Calculated properties

Formula  Space group  Theory  Result
BaTaSe3  P63/mmc  DFT (PBEsol)  conventional cell volume 253.6 Å³; number of formula units Z 2; volume per atom 25.36 Å³
TiInP$_2$  P4/mmm, no. 123  DFT (PBEsol)  conventional cell volume 71.99 Å³; number of formula units Z 1
Mn2NbVO7  Cm  DFT (PBEsol)  conventional cell volume 285.0 Å³; number of formula units Z 2; volume per atom 12.96 Å³
NaMgZnAlS4  I-4  r2SCAN meta-GGA  conventional cell volume (Z = 2) 349.8 Å³
La$_5$Ge$_3$  P6$_3$/mcm, no. 193  SevenNet-l3i5 (machine-learned potential)  conventional cell volume 492.5 Å³; number of atoms in the cell 16
NaCa2  R-3m  PBE+D3  conventional cell volume (hexagonal axes) 698.2 Å³; number of atoms in the cell 18; volume per atom 38.79 Å³
CsAgSiTe$_3$  C2/m, no. 12  r²SCAN+rVV10  conventional cell volume (24 atoms) 883.4 Å³
HfZrCl$_8$  P2, no. 3  r²SCAN+rVV10  conventional cell volume 270.1 Å³; number of formula units Z 1; volume per atom 27.01 Å³
Ga2SiO3  P21  r2SCAN meta-GGA  conventional cell volume (60 atoms) 862.8 Å³
CaMnTc2O6  P42/nmc  r²SCAN+U  conventional cell volume (Z = 4) 448.8 Å³
YbPdAg$_4$  F$\bar{4}$3m, no. 216  MACE-MPA-0 (machine-learned potential)  conventional cell volume 474.5 Å³; number of formula units Z 4
Cs$_2$MnBr$_6$  Fm$\bar{3}$m, no. 225  HSE06 hybrid DFT  conventional cell volume 1305 Å³; number of formula units Z 4